First-principles data

Task: estimate the MACE-MPA-0 (machine-learned potential) result for ordered Ge0.5Si0.5O2 in P2_1.
Answer: conventional cell volume 190.4 Å³ and number of atoms in the cell 12

Q: What does HSEsol give for MnCu8 in I4/mmm (remark: not the ground state)?
A: The conventional cell volume is 215.2 Å³ and the number of atoms in the cell is 18.

Q: What does r2SCAN+rVV10 give for Ag2ZnBe3Al2Te8 in P1?
A: The conventional cell volume is 428.2 Å³, the number of formula units Z is 1 and the volume per atom is 26.76 Å³.

Q: What does DFT-r2SCAN give for the cerium palladium antimonide CePdSb in P6_3mc?
A: The conventional cell volume is 147.5 Å³ and the number of formula units Z is 2.

Task: estimate the DFT-r2SCAN result for defect chalcopyrite HgGa2Te4.
Answer: conventional cell volume (14 atoms) 457.8 Å³

Task: estimate the DFT-r2SCAN result for Ti3TaC2As2 in P3m1.
Answer: conventional cell volume 107.9 Å³, number of atoms in the cell 8 and volume per atom 13.49 Å³

Task: estimate the DFT-PBEsol result for intermetallic YNiAl2 in Cmmm.
Answer: conventional cell volume (16 atoms) 288.6 Å³

Q: What does PBE0 give for spinel MnFe2O4 in Fd-3m?
A: The conventional cell volume (Z = 8) is 616.0 Å³.

Task: estimate the SevenNet-0 (machine-learned potential) result for the magnesium lanthanum niobium oxide Mg2LaNbO6 in R3.
Answer: conventional cell volume (hexagonal axes, 30 atoms) 375.5 Å³

Q: What does DFT-PBEsol give for the lithium tantalum niobium oxide Li2TaNbO6 in R3?
A: The conventional cell volume (hexagonal axes) is 314.8 Å³ and the number of formula units Z is 3.

Task: estimate the DFT-r2SCAN result for CuZnAl2GeAs3S2 in C222.
Answer: conventional cell volume (Z = 4) 833.6 Å³ and volume per atom 20.84 Å³

Task: estimate the DFT-PBEsol result for ZnMn2O4 in I41/amd.
Answer: conventional cell volume (Z = 4) 298.4 Å³

Task: estimate the DFT-PBEsol result for ordered Cd0.75Zn0.25Te in Pmc2_1.
Answer: conventional cell volume (16 atoms) 520.1 Å³

Q: What does Stillinger-Weber (force field) give for Cd2HgSeTe2 in P3m1?
A: The conventional cell volume is 190.2 Å³ and the number of atoms in the cell is 6.

Q: What does DFT-r2SCAN give for intermetallic CePd6Bi in P4/mmm?
A: The conventional cell volume (Z = 1) is 139.4 Å³ and the volume per atom is 17.43 Å³.

Q: What does DFT-r2SCAN give for the barium platinum aluminum germanide Ba2Pt6AlGe in C2/m?
A: The conventional cell volume is 438.2 Å³ and the number of atoms in the cell is 20.